Computed values

GAM gives tetragonal AuAgBa₂O₄ (P4/mmm, No. 123) a unit cell volume of 160.9 Å³ and a number of formula units Z of 1.
WC predicts that cubic antiperovskite Na₃TeH has a unit cell volume (Z = 1) of 105.3 Å³.
r2SCAN+SOC predicts that hexagonal AuSrAs (P6₃/mmc, No. 194) has a unit cell volume of 148.1 Å³ and a number of formula units Z of 2.
PBEsol gives YAgCuCd (F-43m) a unit cell volume (16 atoms) of 302.9 Å³ and a volume per atom of 18.93 Å³.